{"compound": "Rh4Cu3NiAl4", "space_group": "Amm2", "method": "vdW-DF", "remark": "doubtful: it includes the strain energy of another functional's geometry", "mixing energy relative to RhCuAl and RhNiAl in the Fmmm structure [meV per atom]": 12.39}